Calculated properties

Calculations on LaZr3N5 in Cmcm, no. 63 with r2SCAN yield a net magnetic moment of 0.00 μB per atom.